Calculated properties

Task: estimate the r2SCAN+rVV10 result for Os-189 Moessbauer spectrometry of monoclinic K2OsBr6 (C2/m).
Answer: Os Mössbauer isomer shift with respect to the ¹⁸⁹Ir source 1.02 mm/s